Task: estimate the r2SCAN+rVV10 result for Rb2Ba6Sb5HO [I4/mcm, no. 140].
Answer: electrons per atom (filled shells, Sb 5p) 4.5, band centre from the valence band top (filled shells, Sb 5p) -1.29 eV, electrons per atom (filled shells, O 2p) 5.3, band centre from the valence band top (filled shells, O 2p) -2.91 eV, electrons per atom (filled shells, H 1s) 1.6 and band centre from the valence band top (filled shells, H 1s) -2.67 eV